Within HSE, YbNi2F8 (ytterbium nickel fluoride) (space group C2) is found to have a largest sphere-integrated Ni moment magnitude of 1.74 μ_B and a largest sphere-integrated Yb moment magnitude of 0.98 μ_B. Within optPBE-vdW, BaIrRhO6 (barium iridium rhodium oxide) (space group P312) (at 4 GPa) is found to have an atomic volume of 14.5 A^3/atom. A (1 0 1)-oriented surface of Fe5Ga2Si (iron gallium silicide) (space group I4/mmm) (terminated by a half-occupied layer of Fe, with a half-occupied layer of Si, a half-occupied layer of Fe and Ga beneath) was studied in r²SCAN, where its half the trace of the surface stress tensor (tensile positive) equals 1.3 N/m. Within r²SCAN, BaSiTeO6 (space group P312) is found to have an E above hull of 18 meV per atom, an atomization energy per atom of 5.18 eV/atom, a mass density of 5.14 g/cc and a spin-orbit-corrected formation energy per atom of -2.280 eV/atom. Within r²SCAN + spin-orbit coupling, conduction electrons in ilmenite cadmium metastannate (space group R-3) is found to have a peak relaxation-time-normalized power factor at 300 K of 1.9 ×10¹⁰ W/(m K² s), a peak relaxation-time-normalized power factor at 600 K of 5.2 ×10¹⁰ W/(m K² s) and a peak relaxation-time-normalized power factor at 900 K of 9.3 ×10¹⁰ W/(m K² s). Sc3MgZn2 (space group P4/mmm) was studied in r²SCAN, where its E above hull equals 6 meV per atom, its atomization energy per atom equals 3.07 eV/atom and its mass density equals 4.00 g/cc. Cs2RhNp2Se6 (space group P-1) was studied in r²SCAN+rVV10, where its net spin moment equals 0.64 Bohr magnetons per atom. Within r²SCAN+rVV10, MgAl2Te4 (magnesium aluminum telluride) (space group P-42m) is found to have a conduction-band effective mass of 0.39 m_e. LiLuTi2O6 (lithium lutetium titanium oxide) (space group Pmc2_1) was studied in r²SCAN with the gap of HSE06, with independent particles, where its max. principal optical refractive index extrapolated to zero photon energy equals 2.20 and its effective single-oscillator energy equals 8.2 eV. LaPt2Sn (space group P63/mmc) was studied in r²SCAN, where its interband contribution to ε2 at 3 eV equals 10 and its interband contribution to ε2 at 5 eV equals 8.6. A (0 0 1)-oriented surface of Mg-Hg compound MgHg2 (space group I4/mmm) (Hg-terminated, with Mg beneath) was studied in r²SCAN, where its surface relaxation Δz of the outer Hg atoms (relative to the slab center, outward positive) equals 0.33 Å. cristobalite-type BPO4 (space group I-4) was studied in BLYP, where its cell parameter a equals 4.491 Å and its cell length c equals 6.741 Å. When BPO4 (I-4) is measured, a = 4.33 Å (powder, X-ray diffraction).